DFT results

Ti<sub>3</sub>RuCu<sub>4</sub> [P4/mmm, No. 123]
functional: PBEsol+DMFT
Sommerfeld coefficient: 14.992 mJ/(mol K²)

ScHfPd2 [P4/mmm]
functional: r²SCAN
energy above the hull (EAH): 45 meV/atom
E<sub>coh</sub>: 5.40 eV per atom
D(E<sub>F</sub>): 0.79 per eV per atom
unenhanced Sommerfeld coefficient γ: 7.44 mJ/(mol K²)
mass density: 10.05 g cm⁻³
formation enthalpy with spin-orbit coupling: -0.753 eV per atom

RuPd<sub>2</sub>PtGe<sub>2</sub> [P-4m2, No. 115]
functional: PBEsol+DMFT
Sommerfeld coefficient: 10.770 mJ/(mol K²)

Y<sub>3</sub>MgCo [P-1, No. 2]
functional: r²SCAN
energy above the hull (EAH): 64 meV/atom
E<sub>coh</sub>: 3.80 eV per atom
D(E<sub>F</sub>): 0.87 per eV per atom
unenhanced Sommerfeld coefficient γ: 10.25 mJ/(mol K²)
mass density: 4.38 g cm⁻³